Task: estimate the r2SCAN+rVV10 with HSE06 band edges result for hexagonal Ti₂AlC(0001) on a cubic C(111) substrate (remark: this method failed a lab check: a barrier's change between two metals on one substrate).
Answer: n-type Schottky barrier 4.43 eV and p-type Schottky barrier 0.872 eV